DFT results

- CuMg2O3 (Immm): r2SCAN+U unit cell volume (12 atoms) 112.1 Å³, volume per atom 9.340 Å³
- NbV3O8 (C222): PBEsol conventional cell volume (Z = 2) 270.9 Å³
- CsAgO (I4/mmm): optB88-vdW unit cell volume 665.4 Å³, number of atoms in the cell 24
- Rb3Ag3As2 (R-3m): r2SCAN+rVV10 unit cell volume (hexagonal axes) 699.6 Å³, number of formula units Z 3, volume per atom 29.15 Å³
- YAl (Cmcm): BEEF-vdW unit cell volume 196.1 Å³, number of formula units Z 4
- HfZrO4 (HZO) (C2): PBEsol unit cell volume (48 atoms) 525.2 Å³, volume per atom 10.94 Å³
- SnCd3S4 (I-42m): HSE06 cell volume V (16 atoms) 440.3 Å³
- Ba4Rh2AuZn (P-6m2): r2SCAN cell volume V (Z = 1) 304.6 Å³, volume per atom 38.08 Å³
- Sr2PdSn3 (Cm): HSE06 cell volume V (12 atoms) 331.1 Å³
- HfTa3Nb4 (P4/mmm): r2SCAN volume of the conventional unit cell 147.6 Å³, number of formula units Z 1
- Sr2CuGaO3S (P4/nmm): r2SCAN+rVV10 volume of the unit cell (16 atoms) 231.5 Å³
- BaSrPb2Te4 (P2/m): HSE06 unit cell volume (8 atoms) 301.6 Å³, volume per atom 37.70 Å³
- rock-salt rubidium hydride (Fm-3m): PBEsol cell volume (8 atoms) 206.1 Å³, volume per atom 25.76 Å³
- Sc3GaN4 (Pmn21): r2SCAN unit cell volume 550.6 Å³, number of atoms in the cell 48
- CaTbPd2P2 (P63/mmc): r2SCAN unit-cell volume (12 atoms) 232.6 Å³
- Cs2GeCl3F (Pnma): r2SCAN conventional cell volume (Z = 4) 920.9 Å³
- CaNiSn (P21/c): r2SCAN unit cell volume (12 atoms) 269.2 Å³
- Mn6N (P-31m): SevenNet-l3i5 (machine-learned potential) volume of the conventional unit cell (7 atoms) 73.47 Å³
- Pd2Au (I4/mmm): r2SCAN+SOC unit-cell volume (Z = 2) 94.14 Å³
- thortveitite-type yttrium disilicate: PBE0 conventional cell volume 286.2 Å³, number of formula units Z 2
- Cd8Se7Te (C2/m): PET-OMAD-S (machine-learned potential) cell volume V 734.6 Å³, number of formula units Z 2
- BaSnTeO6 (P312): r2SCAN unit-cell volume 143.3 Å³, number of atoms in the cell 9
- Li2O (lithium oxide) (P42/mnm): vdW-DF-C09 volume of the unit cell 58.95 Å³, number of atoms in the cell 6, volume per atom 9.825 Å³
- Mg4AgCu (I422): TM unit cell volume 225.1 Å³, number of atoms in the cell 12
- KGaO2 (potassium metagallate) (P212121): r2SCAN volume of the unit cell 240.0 Å³, number of formula units Z 4
- Sr2Ag8ZnHg (P-6m2): mBEEF conventional cell volume 262.8 Å³, number of formula units Z 1
- wurtzite beryllium telluride: r2SCANh conventional cell volume (Z = 2) 90.24 Å³
- Pb3Ge7 (R3m): PET-OMAD-S (machine-learned potential) volume of the unit cell (hexagonal axes) 842.2 Å³, number of formula units Z 3
- TiNi2Al (Fm-3m): TM cell volume V 199.0 Å³, number of atoms in the cell 16
- Zr4PtCu (I422): r2SCAN unit-cell volume (12 atoms) 235.7 Å³
- LuAu2 (I4/mmm): MS2 unit cell volume 115.9 Å³, number of atoms in the cell 6, volume per atom 19.31 Å³
- Cu16Cd7InCmSn7Te24S8 (P1): r2SCAN+rVV10 cell volume V (64 atoms) 1748 Å³